## CaAgF4 [I41/a]
r2SCAN results
conventional cell volume: 325.2 Å³
number of atoms in the cell: 24
volume per atom: 13.55 Å³

## Cs₂PtCl₂Br₂ [Pmm2, #25]
TM results
volume of the conventional unit cell: 265.6 Å³
number of formula units Z: 1
volume per atom: 37.94 Å³

## Cs₂NaAlH₆ [Fm3̄m, #225]
r²SCAN+rVV10 results
conventional cell volume (40 atoms): 620.0 Å³

## Zn₃SnTe₄ [I4̄2m, #121]
PBEsol0 results
unit-cell volume (Z = 2): 504.3 Å³

## vanadium nitride [P6₃mc, #186]
PET-MAD-S 1.6 (machine-learned potential) results
unit cell volume: 42.63 Å³
number of atoms in the cell: 4

## WMoIrCo₂Cu₃ [Pm, #6]
PBEsol results
cell volume V: 99.61 Å³
number of formula units Z: 1

## Zn7Pt(O2)8 [R-3]
r²SCANh results
unit-cell volume (hexagonal axes): 707.8 Å³
number of formula units Z: 3

## Ti₂NbVN₄ [C2/m, #12]
r2SCAN results
cell volume: 154.6 Å³
number of atoms in the cell: 16

## KGaPH [P3m1, #156]
r²SCAN+D4 results
volume of the conventional unit cell (4 atoms): 78.36 Å³

## PdZn3N [Pm-3m]
r²SCAN+rVV10 results
cell volume V (Z = 1): 65.38 Å³
volume per atom: 13.08 Å³

## Co₂Al₉ [P2₁/c, #14]
r2SCAN results
unit cell volume (Z = 2): 323.2 Å³

## Ta₃VMo₂ [P4/mmm, #123]
SCAN results
cell volume V (6 atoms): 96.44 Å³